Simulation summary

Q: What does r2SCAN meta-GGA give for hexagonal Ga2IrMg6 (P-62m)?
A: The energy above the convex hull is 36 meV/atom, the cohesive energy is 2.81 eV per atom, the DOS at the Fermi level is 0.26 per eV per atom, the bare linear specific-heat coefficient γ_b is 5.58 mJ/(mol K²), the volumetric mass density is 4.71 g/cm3 and the formation energy E_f calculated with spin–orbit coupling (SOC) is -0.241 eV per atom.

Q: What does PBEsol+DMFT give for triclinic C8CrTa4WZr2 (P-1) (-1.5% equibiaxial strain in (001))?
A: The electronic specific-heat coefficient γ is 31.98 mJ/(mol K²).

Task: estimate the r2SCAN meta-GGA result for orthorhombic Au2Zn3 (Fdd2).
Answer: energy above the convex hull 36 meV/atom, cohesive energy 2.43 eV per atom, DOS at the Fermi level 0.22 per eV per atom, bare linear specific-heat coefficient γ_b 2.60 mJ/(mol K²), volumetric mass density 12.74 g/cm3 and formation energy E_f calculated with spin–orbit coupling (SOC) -0.184 eV per atom

Q: What does r2SCAN+rVV10 give for tetragonal CuLa3N (P4/mbm)?
A: The energy above the convex hull is 75 meV/atom, the cohesive energy is 4.97 eV per atom, the DOS at the Fermi level is 0.70 per eV per atom, the bare linear specific-heat coefficient γ_b is 8.30 mJ/(mol K²) and the volumetric mass density is 6.66 g/cm3.

Task: estimate the r2SCAN meta-GGA result for ScHfP2 (R-3m).
Answer: energy above the convex hull 7 meV/atom, cohesive energy 5.87 eV per atom, DOS at the Fermi level 0.35 per eV per atom, bare linear specific-heat coefficient γ_b 3.32 mJ/(mol K²), volumetric mass density 6.50 g/cm3 and formation energy E_f calculated with spin–orbit coupling (SOC) -1.574 eV per atom

Task: estimate the r2SCAN meta-GGA result for orthorhombic Ru4Si3Ti (Pmmm).
Answer: energy above the convex hull 62 meV/atom, cohesive energy 6.24 eV per atom, DOS at the Fermi level 0.15 per eV per atom, bare linear specific-heat coefficient γ_b 2.72 mJ/(mol K²) and volumetric mass density 8.69 g/cm3

Q: What does r2SCAN meta-GGA give for hexagonal InSc2 (P63/mmc)?
A: The constant-volume heat capacity at 50 K is 25.5 J/(mol K), the constant-volume heat capacity at 100 K is 52.2 J/(mol K), the constant-volume heat capacity at 200 K is 67.5 J/(mol K), the constant-volume heat capacity at 298 K is 71.4 J/(mol K), the constant-volume heat capacity at 600 K is 74.1 J/(mol K) and the constant-volume heat capacity at 1000 K is 74.4 J/(mol K).

Task: estimate the r2SCAN meta-GGA result for monoclinic Nb12O29.
Answer: energy above the convex hull 0.0 meV/atom, cohesive energy 6.77 eV per atom, DOS at the Fermi level 0.16 per eV per atom, bare linear specific-heat coefficient γ_b 15.2 mJ/(mol K²) and volumetric mass density 4.55 g/cm3

Q: What does a learned potential, harmonic, on a structure that the potential relaxed and DFT didn't give for orthorhombic Al2O5V (Cmcm)?
A: The MLIP ratio of the top to the bottom of the first phonon gap (1 if gapless) is 1, the vibrational zero-point energy calculated with a machine learning force field is 86.5 meV/atom and the vibrational entropy at 298 K from a machine-learning potential is 104.0 J/(mol K).

Task: estimate the PBEsol+DMFT result for monoclinic Co2Ir3Ru2 (C2/m).
Answer: electronic specific-heat coefficient γ 32.053 mJ/(mol K²)

Task: estimate the a learned potential, harmonic, at constant volume, on a structure that the potential relaxed and DFT didn't result for triclinic F6NOP (P1).
Answer: harmonic heat capacity at 298 K by a learned potential 158.4 J/(mol K)

Q: What does r2SCAN meta-GGA give for orthorhombic In6Ti5 (Immm)?
A: The energy above the convex hull is 78 meV/atom, the cohesive energy is 3.62 eV per atom, the DOS at the Fermi level is 0.49 per eV per atom, the bare linear specific-heat coefficient γ_b is 12.8 mJ/(mol K²) and the volumetric mass density is 6.98 g/cm3.

Experiment gives CGeV2 (P63/mmc) a Sommerfeld coefficient of 19 mJ/(mol K²) (MAX phase, low-temperature heat capacity).
Q: What does PBEsol+DMFT give for CGeV2 MAX phase?
A: The electronic specific-heat coefficient γ is 8.128 mJ/(mol K²).

Task: estimate the r2SCAN meta-GGA result for tetragonal PPt3Y (I4mm).
Answer: energy above the convex hull 0.0 meV/atom, cohesive energy 6.01 eV per atom, DOS at the Fermi level 0.35 per eV per atom, bare linear specific-heat coefficient γ_b 4.15 mJ/(mol K²), volumetric mass density 13.52 g/cm3 and formation energy E_f calculated with spin–orbit coupling (SOC) -1.078 eV per atom

Task: estimate the r2SCAN meta-GGA result for monoclinic PdRh5V6 (Pm).
Answer: energy above the convex hull 31 meV/atom, cohesive energy 5.33 eV per atom, DOS at the Fermi level 0.54 per eV per atom, bare linear specific-heat coefficient γ_b 15.1 mJ/(mol K²) and volumetric mass density 9.44 g/cm3

Q: What does r2SCAN meta-GGA give for hexagonal C2CaNi8Y (P6/mmm)?
A: The energy above the convex hull is 34 meV/atom, the cohesive energy is 5.09 eV per atom, the DOS at the Fermi level is 0.78 per eV per atom, the bare linear specific-heat coefficient γ_b is 22.1 mJ/(mol K²) and the volumetric mass density is 7.22 g/cm3.

Task: estimate the r2SCAN meta-GGA result for tetragonal Au2BaY (P4/mmm).
Answer: energy above the convex hull 62 meV/atom, cohesive energy 4.06 eV per atom, DOS at the Fermi level 0.86 per eV per atom, bare linear specific-heat coefficient γ_b 8.16 mJ/(mol K²), volumetric mass density 9.54 g/cm3 and formation energy E_f calculated with spin–orbit coupling (SOC) -0.830 eV per atom

Q: What does a learned potential, harmonic, on a structure that the potential relaxed and DFT didn't give for orthorhombic AuPb2Rb (Cmcm) (element: Au)?
A: The MLIP ratio of the top to the bottom of the first phonon gap (1 if gapless) is 1, the vibrational zero-point energy calculated with a machine learning force field is 13.2 meV/atom, the vibrational entropy at 298 K from a machine-learning potential is 216.8 J/(mol K), the MLIP-predicted mean gold phonon frequency is 70 1/cm and the single-axis rms vibrational amplitude of gold at 298 K with a machine learning interatomic potential is 0.137 Å.

Q: What does PBEsol+DMFT give for tetragonal CoInPdTi (P4/nmm)?
A: The electronic specific-heat coefficient γ is 16.128 mJ/(mol K²).

Task: estimate the r2SCAN meta-GGA result for rhombohedral Al8MoSc3 (R3m).
Answer: energy above the convex hull 71 meV/atom, cohesive energy 4.29 eV per atom, DOS at the Fermi level 0.44 per eV per atom, bare linear specific-heat coefficient γ_b 12.5 mJ/(mol K²) and volumetric mass density 3.64 g/cm3

Q: What does PBEsol+DMFT give for V7Cu (Im-3m)?
A: The electronic specific-heat coefficient γ is 31.456 mJ/(mol K²).

Q: What does r2SCAN meta-GGA give for AgBiMo2O8 (I-4)?
A: The entropy of lattice vibrations at 50 K is 38 J/(mol K), the entropy of lattice vibrations at 100 K is 106 J/(mol K), the entropy of lattice vibrations at 200 K is 218 J/(mol K), the entropy of lattice vibrations at 298 K is 305 J/(mol K), the entropy of lattice vibrations at 600 K is 485 J/(mol K) and the entropy of lattice vibrations at 1000 K is 630 J/(mol K).

Task: estimate the r2SCAN meta-GGA result for monoclinic AsNSr2Zn (P21/m).
Answer: entropy of lattice vibrations at 50 K 18.0 J/(mol K), entropy of lattice vibrations at 100 K 58.5 J/(mol K), entropy of lattice vibrations at 200 K 123.0 J/(mol K), entropy of lattice vibrations at 298 K 167.0 J/(mol K), entropy of lattice vibrations at 600 K 250.0 J/(mol K) and entropy of lattice vibrations at 1000 K 313.0 J/(mol K)

Q: What does r2SCAN meta-GGA give for tetragonal AuCaGa2Pd (I-4m2)?
A: The energy above the convex hull is 68 meV/atom, the cohesive energy is 3.72 eV per atom, the DOS at the Fermi level is 0.40 per eV per atom, the bare linear specific-heat coefficient γ_b is 4.70 mJ/(mol K²), the volumetric mass density is 8.17 g/cm3 and the formation energy E_f calculated with spin–orbit coupling (SOC) is -0.668 eV per atom.